When I4/mmm La2BiO2(101) on P21/c As2Se3(010) is calculated with r2SCAN+rVV10 (remark: this method failed a lab check: work of separation), the work of separation is 0.712 J/m². We ran r2SCAN+rVV10 on P63/mmc NbSe2(0001) on I4/mmm ZrAl3(001) and found that its work of separation is 1.54 J/m², its shortest distance across is 2.67 Å and its contact potential is 1.55 eV.